| crystal | space group | functional | result |
|---|---|---|---|
| CaMg2(SO4)3 | P63/m | r²SCAN | cell volume V (Z = 2) 442.4 Å³ |
| K2AgP4O12 | Cc | r²SCAN | cell volume V 1098 Å³; number of formula units Z 4 |
| CuAlGeSe4 | I-4 | r2SCAN+rVV10 | conventional cell volume (Z = 2) 321.2 Å³ |
| Sr29La2O32 | I4/mmm | r²SCAN | unit-cell volume (126 atoms) 2201 Å³ |
| In(NO2)3 | R-3 | r²SCAN | cell volume V (hexagonal axes) 846.0 Å³; number of formula units Z 6 |
| Mn2SnSe4 | Cmmm | GGA-PBEsol | unit cell volume (14 atoms) 299.6 Å³ |
| Cs6ZnTl6Ge6 | R-3 | GGA-PBEsol | volume of the unit cell (hexagonal axes) 2153 Å³; number of formula units Z 3 |
| orthorhombic Sb2Se3 | Pnma | r²SCAN | volume of the conventional unit cell 586.6 Å³; number of formula units Z 4 |
| ZrNiGa | P-62m | r2SCAN+rVV10 | unit cell volume 138.6 Å³; number of atoms in the cell 9 |
| MgPd4InAl | P4/mmm | r²SCAN | unit cell volume 114.8 Å³; number of formula units Z 1 |
| K4PdPtH4 | Cmmm | mBEEF | cell volume V 430.4 Å³; number of formula units Z 2 |
| MgCuP | Pnma | SevenNet-l3i5 (machine-learned potential) | unit-cell volume 178.9 Å³; number of atoms in the cell 12; volume per atom 14.91 Å³ |
| YAuGe | P63mc | GGA-PBE | cell volume 127.3 Å³; number of atoms in the cell 6; volume per atom 21.22 Å³ |
| stannic selenide | I-42d | GGA-PBE | conventional cell volume (12 atoms) 415.2 Å³ |
| VGe3 | Pm-3n | CHGNet 0.3.0 (machine-learned potential) | unit cell volume (Z = 2) 131.6 Å³ |
| In3As2P | I-4m2 | r2SCAN+rVV10 | volume of the unit cell 326.5 Å³; number of atoms in the cell 12 |
| Cs9Rb10In(N3)20 | P1 | r2SCAN+rVV10 | volume of the unit cell 1534 Å³; number of formula units Z 1 |
| Sr2HfFeO6 | Fm-3m | SevenNet-0 (machine-learned potential) | volume of the unit cell (Z = 4) 521.8 Å³ |
| WAs | Cmcm | GGA-PBEsol | unit cell volume 374.4 Å³; number of formula units Z 12 |
| calcium selenite | P21/c | GGA-PBEsol | unit cell volume (Z = 4) 280.6 Å³ |
| Ti3InB | Pm-3m | r²SCAN | unit cell volume (Z = 1) 80.65 Å³ |
| HfVMoC2 | R3m | PET-OMat-S (machine-learned potential) | conventional cell volume (hexagonal axes, 15 atoms) 181.5 Å³; volume per atom 12.10 Å³ |
| SnSi9 | R3m | GFN1-xTB (tight binding) | unit cell volume (hexagonal axes) 684.8 Å³; number of formula units Z 3; volume per atom 22.83 Å³ |
| Y2Te3 | Immm | HSE06+D3 | cell volume V (10 atoms) 328.3 Å³ |